First-principles data

## triclinic Li₅Nb₆O₁₈ [P1]
DFT-r2SCAN results
energy gain of the lowest magnetic state found (collinear or noncollinear) over the trial's own order: 0.0 meV per magnetic atom
stabilisation energy of non-collinear magnetic order at fixed crystal structure: 0.0 meV per magnetic atom
noncollinear stabilization energy relative to the most stable collinear configuration: 0.0 meV per magnetic atom
noncoplanar energy gain ΔE vs. the lowest collinear or coplanar spin arrangement: 0.0 meV per magnetic atom
energy of the FM state above the lowest magnetic order (collinear or noncollinear): 0.0 meV per magnetic atom
magnetization allowing for noncollinear spins: 0.04 T